First-principles data

Calculations on Hf4RhIn in P4/mmm with MACE-MPA-0 (machine-learned potential) yield a cell volume V of 123.0 Å³, a number of formula units Z of 1 and a volume per atom of 20.49 Å³. Calculations on monoclinic Cs12S5F2 in C2/m with PBE yield a cell volume V of 1734 Å³ and a number of atoms in the cell of 38. Calculations on tetragonal Sr5CaN2Bi2 in I4/mmm with PET-OMAD-S (machine-learned potential) yield a cell volume V (20 atoms) of 536.9 Å³. With HSEsol, we obtain for cubic Ba2AgP in Fm-3m a cell volume V of 480.6 Å³, a number of atoms in the cell of 16 and a volume per atom of 30.04 Å³. With r2SCAN, we obtain for tetragonal Hf2MoRu in P4/mmm a cell volume V of 69.92 Å³ and a number of formula units Z of 1. Calculations on orthorhombic Cs2TeO4 in Pnma with HSE06+D3 yield a cell volume V (Z = 4) of 644.6 Å³. Calculations on orthorhombic TiMo4 in Fmmm with EAM (force field) yield a cell volume V of 319.1 Å³, a number of formula units Z of 4 and a volume per atom of 15.95 Å³. With PBEsol, we obtain for orthorhombic Ta4CdC2As in Amm2 (remark: doubtful: it relaxed to a cell whose proportions differ from the given one's by over 8%) a cell volume V of 234.4 Å³ and a number of atoms in the cell of 16. With r2SCAN, we obtain for cubic BAs in F-43m a cell volume V of 109.5 Å³ and a number of atoms in the cell of 8. Calculations on DyCuGe in P63mc with rev-vdW-DF2 yield a cell volume V of 111.6 Å³, a number of formula units Z of 2 and a volume per atom of 18.60 Å³. Calculations on V2MoO8 in C2 with MACE-MPA-0 (machine-learned potential) yield a cell volume V of 624.5 Å³ and a number of atoms in the cell of 44. Calculations on BaAg2SiSTe3 in Cm with LDA yield a cell volume V (Z = 2) of 443.9 Å³. With SevenNet-0 (machine-learned potential), we obtain for monoclinic Hf5Ni in P2/m a cell volume V (6 atoms) of 121.9 Å³. Calculations on monoclinic Mg2PdAuAl in C2/c with EAM (force field) (remark: doubtful: it relaxed to a cell whose proportions differ from the given one's by over 8%) yield a cell volume V of 395.5 Å³ and a number of atoms in the cell of 20. Calculations on orthorhombic Pt2Ni3CuAl6 in Amm2 with PBEsol yield a cell volume V of 308.2 Å³, a number of formula units Z of 2 and a volume per atom of 12.84 Å³. With PBEsol, we obtain for rhombohedral BiP in R3m a cell volume V (hexagonal axes, 6 atoms) of 148.7 Å³. With LDA, we obtain for rhombohedral Ga5P4As in R3m a cell volume V (hexagonal axes) of 610.8 Å³ and a number of formula units Z of 3. With PBEsol, we obtain for rhombohedral TiMoCN in R3m a cell volume V (hexagonal axes, 12 atoms) of 117.7 Å³. Calculations on beta-Ti with rSCAN yield a cell volume V of 34.19 Å³ and a number of atoms in the cell of 2. Calculations on tetragonal LiZnPS4 in I-4 with PBE yield a cell volume V of 307.5 Å³, a number of formula units Z of 2 and a volume per atom of 21.97 Å³. With PBEsol, we obtain for orthorhombic Pb4S2SeTe in Pmmm a cell volume V of 227.6 Å³ and a number of formula units Z of 1. Calculations on cubic Cr in Im-3m with LDA yield a cell volume V of 21.73 Å³ and a number of atoms in the cell of 2. Calculations on orthorhombic Mg3RuPd2InGe2 in Amm2 with PBEsol yield a cell volume V of 298.9 Å³ and a number of atoms in the cell of 18. Calculations on monoclinic NiOs15As32 in C2/m with r2SCAN yield a cell volume V of 1634 Å³, a number of atoms in the cell of 96 and a volume per atom of 17.02 Å³.